DFT results

Task: estimate the LDA result for barium bismuth tantalum oxide (Ba2BiTaO6) (P4/mmm).
Answer: conventional cell volume 153.4 Å³ and number of atoms in the cell 10

Q: What does SevenNet-l3i5 (machine-learned potential) give for titanium vanadium manganese boride (TiVMn2B2) (Fmm2)?
A: The unit cell volume (Z = 4) is 237.8 Å³.

Q: What does r2SCAN+rVV10 give for intermetallic La3Pt2Cu (Cmcm)?
A: The cell volume V is 598.8 Å³ and the number of atoms in the cell is 24.

Q: What does r2SCAN give for magnesium arsenide (Mg4As3) (I-43d)?
A: The unit cell volume (Z = 4) is 542.1 Å³ and the volume per atom is 19.36 Å³.

Q: What does PBE+D3(BJ) give for GeSi3C3Sn (P3m1)?
A: The unit cell volume is 111.1 Å³, the number of atoms in the cell is 8 and the volume per atom is 13.89 Å³.

Q: What does AM05 give for intermetallic TiCoIrSn (I-4m2)?
A: The unit cell volume is 116.0 Å³ and the number of formula units Z is 2.

Task: estimate the LDA result for BN (Fm-3m).
Answer: cell volume V (8 atoms) 41.51 Å³

Task: estimate the r2SCAN result for Mg3MoN3 (Cmcm).
Answer: volume of the unit cell 334.0 Å³ and number of formula units Z 4

Q: What does r2SCAN give for Ti9N (R-3m)?
A: The unit cell volume (hexagonal axes, 30 atoms) is 475.8 Å³.

Q: What does LAK give for calcium rhodium silicide (CaRhSi) (P4/nmm)?
A: The conventional cell volume is 119.2 Å³ and the number of atoms in the cell is 6.

Q: What does r2SCAN give for samarium bismuth tungsten oxide (SmBiW2O9) (Pnma)?
A: The cell volume V (Z = 4) is 736.8 Å³ and the volume per atom is 14.17 Å³.

Task: estimate the SevenNet-0 (machine-learned potential) result for K3H2Cl (P-3m1).
Answer: conventional cell volume 159.4 Å³ and number of atoms in the cell 6

Q: What does PET-OMat-S (machine-learned potential) give for KEuHfMoO6 (F-43m)?
A: The cell volume is 538.2 Å³ and the number of formula units Z is 4.

Q: What does PBEsol give for magnesium cadmium zinc telluride (MgCdZn2Te4) (R3m)?
A: The cell volume (hexagonal axes, 24 atoms) is 739.0 Å³ and the volume per atom is 30.79 Å³.

Task: estimate the HSE06 result for intermetallic MgHg8 (I4/mmm).
Answer: unit-cell volume 437.1 Å³ and number of atoms in the cell 18

Q: What does r2SCAN+U give for NiZrCl6 (Pnn2)?
A: The unit cell volume is 377.9 Å³ and the number of atoms in the cell is 16.

Task: estimate the RPBE result for intermetallic AuCdIn8 (C222).
Answer: cell volume 573.7 Å³ and number of formula units Z 2

Q: What does r2SCAN give for lanthanum molybdenum nitride (LaMoN3) (P4mm)?
A: The volume of the conventional unit cell is 68.45 Å³, the number of atoms in the cell is 5 and the volume per atom is 13.69 Å³.

Task: estimate the PBEsol result for chromium manganese telluride (CrMnTe2) (P-3m1).
Answer: conventional cell volume (Z = 1) 83.87 Å³

Task: estimate the r2SCAN result for bismuth aluminum oxide (BiAlO3) (P4mm).
Answer: cell volume V 59.05 Å³ and number of atoms in the cell 5

Q: What does r2SCAN give for sodium strontium ruthenium oxide (NaSrRu2O6) (I4/mmm)?
A: The unit cell volume (Z = 4) is 462.0 Å³.

Task: estimate the SevenNet-l3i5 (machine-learned potential) result for YNi2B2C (I4/mmm).
Answer: cell volume 130.7 Å³ and number of atoms in the cell 12

Q: What does rigid-ion Morse (force field) give for Sc2Si2O7 (scandium disilicate) (P21/c)?
A: The conventional cell volume (Z = 2) is 252.9 Å³.

Q: What does r2SCAN+rVV10 give for Na2H(OH) (Pmmn)?
A: The conventional cell volume is 116.4 Å³ and the number of atoms in the cell is 10.